Computed values

compound; space group; theory; volume [Å^3/atom]
MoMn2As2; C2/m; r²SCAN+rVV10; 15.8